{"compound": "Ag4WTe4", "space_group": "P-43m", "method": "r2SCAN+rVV10", "cell volume V (9 atoms) [Å³]": 259.7}
{"compound": "ZnTe", "space_group": "R3m", "method": "LDA", "volume of the unit cell (hexagonal axes) [Å³]": 164.0, "number of atoms in the cell": 6}
{"compound": "Na5H3F2", "space_group": "C2/m", "method": "r2SCAN", "conventional cell volume (20 atoms) [Å³]": 259.6}
{"compound": "SbO2F", "space_group": "Pnnm", "method": "r2SCAN+rVV10", "volume of the unit cell [Å³]": 197.9, "number of formula units Z": 4, "volume per atom [Å³]": 12.37}
{"compound": "ordered CdS0.4Se0.4Te0.2", "space_group": "I-4m2", "method": "Stillinger-Weber (force field)", "cell volume V (20 atoms) [Å³]": 552.9}
{"compound": "Pb3Si5", "space_group": "Amm2", "method": "LDA", "unit cell volume [Å³]": 402.1, "number of atoms in the cell": 16}
{"compound": "Sn4Si3C", "space_group": "P3m1", "method": "r2SCAN", "cell volume [Å³]": 195.1, "number of formula units Z": 1}
{"compound": "Li2CdCl4", "space_group": "C2", "method": "r2SCAN+rVV10", "conventional cell volume [Å³]": 607.6, "number of atoms in the cell": 28}
{"compound": "Cs3KPdPtC4", "space_group": "Cm", "method": "r2SCAN", "volume of the unit cell [Å³]": 561.6, "number of atoms in the cell": 20}
{"compound": "Li2TlTaS4", "space_group": "I-42m", "method": "r2SCAN", "unit-cell volume (16 atoms) [Å³]": 382.7}
{"compound": "Sr2TaMoO6", "space_group": "I4/m", "method": "r2SCAN+U", "cell volume [Å³]": 262.8, "number of atoms in the cell": 20}
{"compound": "Ba2NiF6", "space_group": "I4/mmm", "method": "r2SCAN", "volume of the conventional unit cell [Å³]": 267.3, "number of formula units Z": 2}